{"compound": "CuAuGe", "space_group": "P4/nmm, #129", "method": "DFT (r2SCAN)", "unit cell volume [Å³]": 95.76, "number of atoms in the cell": 6}
{"compound": "Ta3VCrN5", "space_group": "R3m, #160", "method": "DFT-PBEsol", "cell volume V (hexagonal axes) [Å³]": 292.0, "number of atoms in the cell": 30, "volume per atom [Å³]": 9.732}